Compound & Space group & Case & Functional & Remark & Result \\
\hline
SiO2 & P6222 & - & GLLB-SC & doubtful & hole mass (harmonic mean over directions) 5.269 m_e \\
HMnOI & Pmc21 & -2% biaxial strain in the (010) plane & DFT-PBEsol & - & hole mass (harmonic mean over directions) 0.505 m_e; largest spin moment on one atom 4.356 μB; energy relative to the unstrained cell 3.494 meV/atom; mean in-plane stress, positive in tension -1.680 GPa \\
Ag4SiGeS6 & P1 & - & DFT-r2SCAN & doubtful & hole mass (harmonic mean over directions) 1.465 m_e \\
BiCdKBr6 & P312 & - & DFT (LDA) & doubtful & hole mass (harmonic mean over directions) 2.451 m_e \\
CuLuO2 & R-3m & - & BLYP & doubtful & hole mass (harmonic mean over directions) 1.249 m_e \\
HfGeN2O & Cc & -1.5% biaxial strain in the (001) plane, other dimensions held & DFT-PBEsol & - & hole mass (harmonic mean over directions) 2.551 m_e; energy relative to the unstrained cell 5.218 meV/atom; mean in-plane stress, positive in tension -2.911 GPa \\
Ga2Bi2Te3S3 & Pm & - & r²SCAN+rVV10 & doubtful: the gap is so narrow that the bands may be inverted & hole mass (harmonic mean over directions) 0.425 m_e \\
C6I6 & P21/c & - & r²SCAN+D3(BJ) & - & hole mass (harmonic mean over directions) 1.589 m_e \\
aluminium telluride & I4_1md & - & DFT-PBEsol & - & hole mass (harmonic mean over directions) 0.370 m_e; shear modulus (Hill average) 10.40 GPa; Young's modulus (Hill average) 26.30 GPa; elastic constant C11 50.18 GPa; elastic constant C12 11.33 GPa \\
Au3PSSe3 & Cm & - & DFT-r2SCAN & doubtful & hole mass (harmonic mean over directions) 0.562 m_e \\
Al2NaLiSe4 & I-42m & - & DFT-r2SCAN & - & hole mass (harmonic mean over directions) 1.181 m_e; shear modulus (Hill average) 12.56 GPa; Young's modulus (Hill average) 34.22 GPa; elastic constant C11 55.97 GPa; elastic constant C12 45.73 GPa \\
face-centered cubic argon & - & external pressure of 4 GPa & HSE06+D3 & doubtful & hole mass (harmonic mean over directions) 1.628 m_e \\
Al2SiS & I-42d & - & DFT-r2SCAN & - & hole mass (harmonic mean over directions) 0.597 m_e \\
LaInS2 & R-3m & - & DFT-r2SCAN & - & hole mass (harmonic mean over directions) 0.393 m_e \\
Al3PO7 & R3m & - & DFT-r2SCAN & - & hole mass (harmonic mean over directions) 2.730 m_e; shear modulus (Hill average) 97.38 GPa; Young's modulus (Hill average) 249.6 GPa; elastic constant C11 313.6 GPa; elastic constant C12 120.6 GPa \\
CdZn5SSe5 & P3m1 & -0.8% uniaxial strain along [11-20] & DFT-r2SCAN & - & hole mass (harmonic mean over directions) 0.376 m_e; energy relative to the unstrained cell 0.381 meV/atom; uniaxial stress, positive in tension -0.584 GPa \\
BaPb2O3 & Imma & - & HLE16 & - & hole mass (harmonic mean over directions) 0.995 m_e \\
HgAgCuGeS3Te & P1 & - & HSE12s & doubtful & hole mass (harmonic mean over directions) 0.706 m_e \\
TiZnAg2S4 & I-4 & - & DFT-r2SCAN & - & hole mass (harmonic mean over directions) 1.068 m_e \\
Ba2CsF5 & I4/mmm & - & r²SCAN+rVV10+SOC & - & hole mass (harmonic mean over directions) 3.901 m_e \\
BeLiP & P6_3/mmc & - & DFT-PBEsol & - & hole mass (harmonic mean over directions) 0.463 m_e; shear modulus (Hill average) 46.18 GPa; Young's modulus (Hill average) 109.4 GPa; elastic constant C11 220.4 GPa; elastic constant C12 54.74 GPa \\
BiAsTe3 & P2_1/m & - & optB88-vdW & - & hole mass (harmonic mean over directions) 0.509 m_e \\
AuCuCs2Cl2Br4 & I4/mmm & uniaxial strain ∥ [100]: -3% & TASK & doubtful & hole mass (harmonic mean over directions) 0.410 m_e \\
SrH2PbO2Br2 & Cm & - & PBEsol+D3(BJ) & - & hole mass (harmonic mean over directions) 1.780 m_e \\